First-principles data

Q: What does HSE06 give for a random alloy of GaP0.109As0.891 [F-43m]?
A: The calculated band gap is 1.50 eV.

Q: What does LC-ωPBE give for orthorhombic Zn₈SSe₂Te₅ [Pmm2] (remark: doubtful: differences from other cells or methods may come from unequal k-meshes, smearings or other settings)?
A: The calculated band gap is 6.15 eV.

Task: estimate the HSE06+D3(BJ) result for orthorhombic SnCu₂SiO₆ [Pmm2] (cell parameters taken from Cu₂SnGeO₆).
Answer: calculated band gap 2.82 eV

Q: What does HSE06 give for monoclinic SnCu₂Br₆ [P2₁/c]?
A: The calculated band gap is 1.18 eV.